Computed values

DFT (r2SCAN) gives CuPd3Sb4Sr2 in P-4m2 a ρλ product along the least favorable axis of 27.8 ×10⁻¹⁶ Ω m². DFT (r2SCAN) predicts that As2BaCu2 in P4/nmm has a ρλ product along the least favorable axis of 76.1 ×10⁻¹⁶ Ω m². r²SCAN+U gives FeKO8Tc2 in C2/m a ρλ product along the least favorable axis of 432 ×10⁻¹⁶ Ω m² and a transport spin polarization of -100 %. DFT (r2SCAN) predicts that Al4BaRhSi2 in P4/mmm has a ρλ product along the least favorable axis of 34.0 ×10⁻¹⁶ Ω m². DFT (r2SCAN) predicts that ScFe3B4 in Cmcm has a ρλ product along the least favorable axis of 48.4 ×10⁻¹⁶ Ω m². DFT (r2SCAN) gives MoW3 in Cm a ρλ product along the least favorable axis of 10.1 ×10⁻¹⁶ Ω m². r²SCAN+rVV10 predicts that Bi3LaZr in Pbcm has a ρλ product along the least favorable axis of 164 ×10⁻¹⁶ Ω m². DFT (r2SCAN) gives Ga2NiY in Cmmm a ρλ product along the least favorable axis of 49.1 ×10⁻¹⁶ Ω m². DFT (r2SCAN) gives NbSnZr in I4/mmm a ρλ product along the least favorable axis of 20.1 ×10⁻¹⁶ Ω m². DFT (r2SCAN) gives NbSi in P212121 a ρλ product along the least favorable axis of 46.7 ×10⁻¹⁶ Ω m². DFT (r2SCAN) gives AlNi4Zn3 in P4/mmm a ρλ product along the least favorable axis of 12.3 ×10⁻¹⁶ Ω m². DFT (r2SCAN) predicts that Ga2Ni2Si in P-3m1 has a ρλ product along the least favorable axis of 19.2 ×10⁻¹⁶ Ω m².